DFT results

r2SCAN+rVV10 run on MnHf4 in I4/m finished: formation energy = 0.0 eV/atom
r2SCAN and HSE06 run on CuV4O11 in Cm (remark: has imaginary modes) finished: electronic permittivity = 5.34, refractive index = 2.31, birefringence = 0.297, reflectance below the gap = 0.157, electronic polarisability = 25.9 Å³ per formula unit, highest polar longitudinal frequency = 1044 cm-1
r2SCAN+rVV10 run on Nb2SSeTe2 in P3m1, P3m1 order with 10% unlike pairs finished: density = 6.335 g/cm³, mean distance to the nearest neighbour = 2.623 Å, lattice constant a = 3.554 Å, lattice constant c = 52.92 Å
DD-RSH-CAM run on Ge2As2Se5 in P-3m1, Se vacancy, site 2d at 1/3 2/3 0.41 (remark: further charges may be stable; By its imaginary polar vibration the perfect crystal would distort at 0 K, and these numbers are for the undistorted form) finished: transition level above valence band (+2/0) = 0.31 eV, transition level below conduction band (+2/0) = 0.31 eV
r2SCAN+rVV10 run on non-crystalline B29.8Ca12.8O57.4 (remark: a learned potential made the glass) finished: harmonic heat capacity (100 K) = 0.328 J/(g K), harmonic heat capacity (150 K) = 0.488 J/(g K), harmonic heat capacity (200 K) = 0.618 J/(g K), harmonic heat capacity (250 K) = 0.729 J/(g K), harmonic heat capacity (300 K) = 0.823 J/(g K), harmonic heat capacity (400 K) = 0.971 J/(g K)
r2SCAN meta-GGA run on NaBa3Sm3Si6O20 in Ama2 finished: field gradient Vzz (Na) = -0.76 ×10²¹ V/m², field gradient's asymmetry (Na) = 0.65, quadrupole coupling size (Na) = 1.92 MHz, highest NQR line (Na) = 1.02 MHz
r2SCAN meta-GGA run on SrCa2Mg in P4mm finished: states at the Fermi level = 1.05 per eV per atom
HSE06 hybrid DFT run on C12H12N2O5SZn in P-1 finished: theoretical band gap = 3.4 eV
LMBJ run on TlGaMgSe2Te2 in C2 (remark: doubtful) finished: hole mass (harmonic mean over directions) = 0.247 m_e
r2SCAN meta-GGA run on PtRhLaCa in Amm2 finished: field gradient Vzz (Rh) = 6.34 ×10²¹ V/m², field gradient's asymmetry (Rh) = 0.84
r2SCAN meta-GGA run on Pd4Pt2Zn in C2/m finished: states at the Fermi level = 1.13 per eV per atom
HSE06 hybrid DFT run on 4H-SiC, Be-on-C substitution, site 2a at 0 0 0.19 (remark: further charges may be stable) finished: emission width at 300 K (hole capture at charge -1) = 0.45 eV
r2SCAN with spin–orbit coupling run on PdLa4O7 in C2/m, free holes (remark: The undoped crystal's own electrons and holes change the coefficient by 10 μV/K or more up to 10¹⁸ per cm³ at 600 K and up to 10²⁰ at 900 K, and the second set's often at heavier doping and lower temperature too. Those values, of which some even have their sign reversed, hang on the gap, and on giving electrons and holes the same relaxation time. r2SCAN usually makes a gap too narrow. HSE06 gives these bands a gap of 2.17 eV) finished: Seebeck coefficient at 300 K (doping 1e+18 per cm³) = 692 μV/K, Seebeck coefficient at 300 K (doping 1e+19 per cm³) = 493 μV/K, Seebeck coefficient at 300 K (doping 1e+20 per cm³) = 295 μV/K, Seebeck coefficient at 300 K (doping 1e+21 per cm³) = 96 μV/K
r2SCAN+rVV10 run on cubic MgAl2O4(110) with a cubic Cu3TaS4(110) overlayer finished: work of separation = 1.16 J/m², shortest distance across = 2.09 Å, interface dipole = 1.06 eV
MACE-MPA-0 (machine-learned potential) run on Ba3CaPb2O9 in P-3m1 finished: volume = 17 Å³/atom
r2SCAN+rVV10 run on MgCsCl3 in P63/mmc, at 300 K finished: cubic forces at classical thermal displacements percent of harmonic = 22, four phonon percent of heat carrying phonons scattering = 22, tunnelling percent of conductivity = 9
r2SCAN meta-GGA run on Zn4Cu3Ir in Pmma finished: colour CIELAB (L*) = 84, colour CIELAB (a*) = 2, colour CIELAB (b*) = 9, colour CIELAB (C*) = 9
r2SCAN meta-GGA run on Sr2ZnScO5 in Cmc21 finished: vibrational free energy (50 K) = 50 meV/atom, vibrational free energy (100 K) = 48 meV/atom, vibrational free energy (200 K) = 36 meV/atom, vibrational free energy (298 K) = 16 meV/atom, vibrational free energy (600 K) = -86 meV/atom, vibrational free energy (1000 K) = -279 meV/atom
r2SCAN+rVV10 run on C18H13AuFP in P-1 finished: mean Bader charge (Au) = 0.01 e, mean Bader charge (C) = -0.12 e, mean Bader charge (P) = 1.96 e, mean Bader charge (H) = 0.07 e, mean Bader charge (F) = -0.70 e
DD-RSH-CAM run on Al3In2As4Sb in I-4m2, neutral Al antisite on the As site (site 1 of 2), 30-atom cell finished: largest spin moment on one atom = 0.000 μB
HSE06 hybrid DFT run on Rh5Ag18GdF36 in C2/m finished: theoretical band gap = 2.8 eV
HSE06 hybrid DFT run on cassiterite (SnO2), +3.6% shear strain between [001] and [110] finished: lowest optical phonon at the zone centre (negative if imaginary) = 128.9 cm⁻¹
the RPA on formation and cohesion (on r2SCAN's orbitals) run on Sn2Nb in Fddd (remark: from white Sn) finished: formation energy by the RPA = -0.25 eV per atom
r2SCAN+rVV10 run on Bi4CuRh3Sr2 in P-4m2 finished: permittivity at 633 nm (ε1) = -3.8, permittivity at 633 nm (ε2) = 9.9